Computed values

a-Se-As-Ge (41 at.% As and 10 at.% Ge, balance Se); HSE06 hybrid DFT (remark: a learned potential made the glass); calculated E_gap (excl. tail states) 2.125 eV
a-S-Ge-As (38 at.% Ge and 15 at.% As, balance S); r2SCAN+D3 (remark: a learned potential made the glass); calculated E_gap (excl. tail states) 1.696 eV
a-Se-Ge-S (21 at.% Ge and 14.2 at.% S, balance Se); HSE06 hybrid DFT (remark: a learned potential made the glass); calculated E_gap (excl. tail states) 2.487 eV
a-Ge2Se3; HSE06 hybrid DFT (remark: a learned potential made the glass); calculated E_gap (excl. tail states) 2.092 eV
a-Te-Se-Ge-Si (33.8 at.% Se, 19 at.% Ge and 12 at.% Si, balance Te); r2SCAN+D3 (remark: a learned potential made the glass); calculated E_gap (excl. tail states) 1.265 eV